DFT results

At the r²SCAN level, ReK2Rb3O6 (C2/m, No. 12) shows an electric field gradient (EFG) Vzz at potassium nuclei of 4.24 ×10²¹ V/m², an electric field gradient asymmetry η at the potassium nucleus of 0.07, a K NQCC (absolute value) of 6.18 MHz, a highest-frequency K NQR line of 3.09 MHz, an electric field gradient (EFG) Vzz at rhenium nuclei of 0.50 ×10²¹ V/m² and an electric field gradient asymmetry η at the rhenium nucleus of 0.30.
At the r2SCAN with HSE06 band edges level, Al vacancy in Al2Se3 (Cc) (site 4a at 0.16 0.4 0.49) (remark: further charges may be stable) shows a (2+/1+) charge transition level above the VBM of 0.07 eV, a (2+/1+) charge transition level below the CBM of 2.82 eV, a (1+/1-) charge transition level above the VBM of 0.31 eV, a (1+/1-) charge transition level below the CBM of 2.58 eV, a (1-/3-) charge transition level above the VBM of 1.27 eV and a (1-/3-) charge transition level below the CBM of 1.62 eV.